First-principles data

compound  space group  functional  computed derivative of the smallest direct gap with respect to ln V [eV]  hydrostatic bulk modulus [GPa]
lanthanum oxyselenide  P6$_3$/mmc  r2SCAN meta-GGA  -2.32  97.7
titanium triselenide  P2$_1$/m  r2SCAN+rVV10  -0.69  34.4
Cu$_2$BeSiSe$_4$  I$\bar{4}$2m  r2SCAN meta-GGA  -3.81  76.0